formula, symmetry, theory, result
AgBi3O6, P2/m, DFT (r2SCAN), unit cell volume 152.9 Å³; number of atoms in the cell 10; volume per atom 15.29 Å³
Fe7Pt8Ni, Cmmm, EAM (force field), unit cell volume (Z = 2) 409.9 Å³; volume per atom 12.81 Å³
NOF (nitrosyl fluoride), P2_12_12_1, rVV10, unit cell volume 162.2 Å³; number of formula units Z 4
LaY2Al3O9, Pnma, DFT (r2SCAN), unit cell volume (60 atoms) 627.6 Å³; volume per atom 10.46 Å³
MnBr2 (manganese(II) bromide), P-3m1, DFT (LDA), unit cell volume (3 atoms) 72.45 Å³; volume per atom 24.15 Å³
HfAl5, Cmmm, hybrid DFT (HSE06), unit cell volume 203.0 Å³; number of formula units Z 2
Pb2ZrCrO6, Pmm2, PBE+U, unit cell volume (Z = 1) 139.0 Å³; volume per atom 13.90 Å³
In5AsSb4, I-4, hybrid DFT (HSE06), unit cell volume 672.6 Å³; number of atoms in the cell 20; volume per atom 33.63 Å³
PbLuO2Br, Cmcm, r2SCAN+rVV10, unit cell volume 383.4 Å³; number of atoms in the cell 20
ScRu3C, Pm-3m, optB86b-vdW, unit cell volume 66.73 Å³; number of atoms in the cell 5
chalcopyrite zinc silicon arsenide, -, DFT (PBEsol), unit cell volume (Z = 4) 342.1 Å³
NiCuIn2, P4/mmm, DFT (PBE), unit cell volume (4 atoms) 66.04 Å³
MgRhNiIn, F-43m, r2SCAN-L, unit cell volume (16 atoms) 244.1 Å³
IrS2 (iridium disulfide), Pa-3, DFT (PBEsol), unit cell volume 182.5 Å³; number of atoms in the cell 12; volume per atom 15.21 Å³
Ba3AuAg3, C2/m, DFT (r2SCAN), unit cell volume (Z = 4) 932.7 Å³
LaAg, Pm-3m, vdW-DF-C09, unit cell volume 51.44 Å³; number of atoms in the cell 2; volume per atom 25.72 Å³
Cu2Si, Cmcm, DFT (r2SCAN), unit cell volume (12 atoms) 142.8 Å³; volume per atom 11.90 Å³
CaLa6ThC10, P2/m, DFT (PBEsol), unit cell volume (Z = 2) 668.2 Å³
Pt2Si (diplatinum silicide), Fm-3m, DFT (PBE), unit cell volume (Z = 4) 189.1 Å³
ZnCd4Se5, I-4, DFT (PBEsol), unit cell volume 539.0 Å³; number of formula units Z 2; volume per atom 26.95 Å³
NaBaNiGa, Cmcm, DFT (r2SCAN), unit cell volume (16 atoms) 511.4 Å³
LiAgAl2S4, I-4, DFT (LDA), unit cell volume (Z = 2) 312.6 Å³; volume per atom 19.54 Å³
PbTe (lead telluride), I4/mmm, r2SCAN+rVV10, unit cell volume (8 atoms) 290.9 Å³
BeSnCTe, I2_12_12_1, MACE-MPA-0 (machine-learned potential), unit cell volume (Z = 4) 307.1 Å³
Ta3Hg, Pm-3n, HSE12, unit cell volume 146.5 Å³; number of atoms in the cell 8
zinc-blende SiGe, -, DFT (r2SCAN), unit cell volume 171.6 Å³; number of atoms in the cell 8; volume per atom 21.45 Å³
Y2CoPdC, P4/mmm, DFT (PBEsol), unit cell volume (5 atoms) 85.73 Å³
CdZn3S4, I-42m, DFT (r2SCAN), unit cell volume 334.2 Å³; number of atoms in the cell 16
Ti2GaC, R3m, DFT (PBEsol), "unit cell volume (hexagonal axes, 12 atoms) 160.3 Å³"
HfTiAl2, Cmmm, DFT (PBEsol), unit cell volume 136.4 Å³; number of formula units Z 2
TaNbN2, Imm2, DFT (PBEsol), unit cell volume 85.34 Å³; number of formula units Z 2; volume per atom 10.67 Å³
Zr5CuBi3, P63/mcm, DFT (r2SCAN), unit cell volume 394.4 Å³; number of atoms in the cell 18